Calculations on HgCdZn (space group I4mm) with r2SCAN+rVV10 yield a plasma frequency along a of 8.21 eV, a plasma frequency along b of 8.21 eV, a plasma frequency along c of 7.32 eV and a highest plasma frequency of any direction of 8.21 eV.
With r2SCAN+rVV10, we obtain for YPdGeSi (space group Cmcm) a plasma frequency along a of 5.54 eV, a plasma frequency along b of 2.65 eV, a plasma frequency along c of 5.52 eV and a highest plasma frequency of any direction of 5.54 eV.